Simulation summary

formula & space group & theory & cell volume V [Å³] & number of formula units Z & volume per atom [Å³] \\
\hline
Mg2Hf2SbAs & Cmcm & hybrid DFT (HSE06) & 519.3 & 4 & 21.64 \\